DFT results

formula	space group	functional	number of electrons in occupied 4d states per Ag atom	mean energy of the filled silver 4d states measured from the Fermi level [eV]	number of electrons in occupied 6s states per Bi atom	mean energy of the filled bismuth 6s states measured from the Fermi level [eV]	number of electrons in occupied 6p states per Bi atom	mean energy of the filled bismuth 6p states measured from the Fermi level [eV]
AgBi	P6$_{3}$/mmc	r2SCAN+rVV10	9.8	-5.24	1.9	-11.11	3.4	-2.90